* Sb7P (R3m): r2SCAN+D4 bulk modulus 38 GPa
* Ba2CaO2F2 (I4/mmm): r2SCAN shifted to the HSE06 gap refractive index at long wavelengths 1.74, electronic permittivity 3.01, refractive index at 589 nm 1.76, birefringence at long wavelengths 0.010, birefringence at 589 nm 0.010, Abbe number 40
* Cs5Nb2S4Cl9 (Immm), interstitial H, in the growth that favours it most: r2SCAN+rVV10 with HSE06 band edges formation energy with Fermi level at valence band top (charge +1) 1.03 eV, formation energy with Fermi level at valence band top (charge 0) 1.54 eV, formation energy with Fermi level at valence band top (charge -1) 3.06 eV
* Y3Bi2I2 (R-3m): r2SCAN+D4 shear modulus 15 GPa, Young's modulus 39 GPa
* Sr3Ga4Si2 (C2/m): r²SCAN states at the Fermi level per eV per atom of its element (Sr 4d) 0.43, states at the Fermi level per eV per atom of its element (Ga 4s) 0.016, states at the Fermi level per eV per atom of its element (Ga 4p) 0.20, states at the Fermi level per eV per atom of its element (Si 3p) 0.16
* RbCeSe2 (R-3m): r2SCAN+rVV10 largest spin moment within a sphere 1.01 μB
* MgZr2Nb (C2/m): r²SCAN mean Bader charge (Mg) 0.93 e, mean Bader charge (Zr) -0.17 e, mean Bader charge (Nb) -0.60 e
* Ca3Rh (Pnma): r²SCAN shear modulus 16.9 GPa, Young's modulus 43.2 GPa, Poisson ratio 0.28, density 3.13 g/cm³, hydrostatic bulk modulus 31.1 GPa, universal anisotropy index 0.44
* c-zirconium(IV) nitride: r²SCAN formation energy -1.75 eV/atom
* MoCo2Pt (I-4m2): r²SCAN bulk modulus 234 GPa
* C6H24N4O8 (P-1): r2SCAN+rVV10 theoretical band gap 4.98 eV
* mu-W6Fe7, (10-11)-oriented surface, 12.0 Å thin film: PBEsol density of states within about 0.2 eV of the Fermi level 1.178 states/eV per atom, spin polarisation near the Fermi level -11.63 %, largest spin moment on one atom 2.241 μB